1. Y4Ga2O (I4/mmm), (001) surface: r²SCAN+rVV10 work function 3.09 eV